AlGaN2 (aluminum gallium nitride) (space group R-3m) by r²SCAN => unit cell volume (hexagonal axes) 106.6 Å³, number of formula units Z 3, volume per atom 8.884 Å³
K2Li2SSe (space group P4mm) by GGA-PBEsol => unit cell volume 133.9 Å³, number of formula units Z 1, volume per atom 22.31 Å³
CuCoSnSe4 (space group Imma) by GGA-PBEsol => unit cell volume 569.3 Å³, number of formula units Z 4
Li3BaCuSe3 (lithium barium copper selenide) (space group R3m) by r2SCAN+rVV10 => unit cell volume (hexagonal axes) 510.7 Å³, number of atoms in the cell 24
AuNi2Sn intermetallic (space group P4/mmm) by HSE12+SOC => unit cell volume 56.99 Å³, number of atoms in the cell 4
sphalerite-type cadmium selenide by Stillinger-Weber (force field) => unit cell volume 221.5 Å³, number of atoms in the cell 8
1T-HfSe2 (space group P-3m1) by rev-vdW-DF2 => unit cell volume 75.75 Å³, number of formula units Z 1
Ac4Be3O9 (actinium beryllium oxide) (space group P21) by r²SCAN => unit cell volume (Z = 2) 452.2 Å³
SrHfAs2 (strontium hafnium arsenide) (space group R-3m) by r²SCAN => unit cell volume (hexagonal axes, 12 atoms) 295.6 Å³
PtAl4 (space group I4/mmm) by EAM (force field) => unit cell volume (10 atoms) 157.8 Å³
Mg2ZrTaN4 (magnesium zirconium tantalum nitride) (space group P2/m) by r²SCAN => unit cell volume 87.02 Å³, number of formula units Z 1
Fe2WAl intermetallic (space group Fm-3m) by GGA-PBEsol => unit cell volume (Z = 4) 195.5 Å³, volume per atom 12.22 Å³
K5NaP2 (potassium sodium phosphide) (space group P3m1) by SevenNet-0 (machine-learned potential) => unit cell volume 273.2 Å³, number of formula units Z 1
BaLa2Ni4Ga2 intermetallic (space group C2/m) by r²SCAN => unit cell volume (18 atoms) 368.5 Å³
PtCuAl2 intermetallic (space group P21) by MACE-MPA-0 (machine-learned potential) => unit cell volume 112.9 Å³, number of atoms in the cell 8
NaSrTa2O6 (space group Cmmm) by MACE-MPA-0 (machine-learned potential) => unit cell volume (20 atoms) 260.0 Å³, volume per atom 13.00 Å³
Hf3TaSe7Te (space group P3m1) by rVV10 => unit cell volume (Z = 1) 307.3 Å³, volume per atom 25.61 Å³
TaAl2 (space group P6/mmm) by GGA-PBEsol => unit cell volume 47.79 Å³, number of formula units Z 1, volume per atom 15.93 Å³
CaNbO2 (space group R-3m) by r²SCAN => unit cell volume (hexagonal axes, Z = 3) 141.7 Å³, volume per atom 11.81 Å³
AgBSe2 (space group I-42d) by r²SCAN => unit cell volume 305.8 Å³, number of formula units Z 4
SrRu2TiO6 (strontium ruthenium titanium oxide) (space group P4/mmm) by r²SCAN => unit cell volume (10 atoms) 116.3 Å³
IrNi2Si4 (iridium nickel silicide) (space group R-3m) by HSE06 => unit cell volume (hexagonal axes) 281.3 Å³, number of formula units Z 3
NaY15In15AsO48 (space group P1) by HSE06 => unit cell volume 1021 Å³, number of atoms in the cell 80, volume per atom 12.76 Å³
ordered HfS1.5Se0.5 (space group Pm) by rVV10 => unit cell volume 141.3 Å³, number of atoms in the cell 6, volume per atom 23.55 Å³